| Crystal | Space group | Theory | Remark | Total magnetic moment per atom [μ_B/atom] |
|---|---|---|---|---|
| Cl3 K1 Mn1 | P4/mbm, tetragonal | GGA-PBEsol | not the ground state | 1.00 |